DFT results

CaHgO<sub>2</sub> (calcium mercury oxide) in R-3m, No. 166 (temperature: 300, bands: hse06, carriers: holes, doping: 19) was studied in strained cells' stresses (r2SCAN), where its longitudinal modulus, as AMSET was given it equals 99 GPa.

Within TPSS, rhombohedral BaTiO3 in R3m (+0.5% biaxial strain in the (0001) plane) is found to have a calculated band gap of 2.6 eV. When unstrained BaTiO3 (P4mm) is measured, the band gap is 3.1 eV (bulk).

K<sub>2</sub>PbBe<sub>2</sub>F<sub>8</sub> (potassium lead beryllium fluoride) in R-3m, No. 166 was studied in r2SCAN meta-GGA, where its formation energy equals -3.2 eV per atom.

NaLaS<sub>2</sub> (sodium lanthanum sulfide) in Fd-3m, No. 227 was studied in r2SCAN meta-GGA, where its net magnetic moment equals 0.0 μB per atom.